Calculated properties

## rhombohedral Ti2PTe2 in R-3m, no. 166
r2SCAN+rVV10 results
monolayer strain on release from the crystal: -0.2 %
layer-to-layer distance in the crystal: 9.66 Å
minimum interatomic separation between neighbouring layers: 3.99 Å

## cubic ZrIr3 (100)/orthorhombic ZrSi (010) interface
r2SCAN+rVV10 results
work of separation: 6.61 J m-2
shortest nearest-neighbour distance across the interface: 2.43 Å
Φ(ZrIr3) − Φ(ZrSi): 0.58 eV

## tetragonal HgCdTe2 in I-42d, no. 122
HSE06 hybrid DFT results
theoretical direct gap Eg^dir: 0.70 eV

## orthorhombic CuIn2Si2N5 in Cmc21, no. 36
r2SCAN+rVV10 results
density: 5.66 g/cm³
E_hull (compound itself excluded from the hull): 58 meV/atom
cohesive energy (E_coh): 4.93 eV per atom

## Zn deposited on BP (001)
r2SCAN with HSE06 band edges results
remark: this method failed a lab check: a barrier's change between two contacts on one III–V crystal; this method failed a lab check: a barrier's change between two nitrides or other such compounds on Si or Ge
Schottky barrier height for electrons: 1.17 eV
Schottky barrier height for holes: 0.78 eV

## triclinic C8H5ClN4 in P-1, no. 2, at 3 GPa
HSE06+D3(BJ) results
remark: doubtful: the cell isn't fully relaxed
theoretical band-gap energy: 3.45 eV

## hexagonal DyNiAl(11-21) in P-62m, no. 189, NSP calculation
r2SCAN meta-GGA results
surface energy per unit area: 1.42 J m-2

## cubic CaTiF6 in Fm-3m, no. 225
PBEsol, with HSE06's band energies results
acoustic scattering fraction of the p-type resistivity ρac/ρ (nearest 5%): 5 %
hole transport relaxation time τh: 2 fs
μh along c (tetragonal, trigonal or hexagonal): 1 cm2/V·s
hole mobility μh along the most favorable axis, calculated with full matrix elements: 1 cm2/V·s
thermopower magnitude at a hole density of 10¹⁸ cm⁻³ from the same model: 790 μV/K
HSE06 valence-band density-of-states mass: 16.29 m_0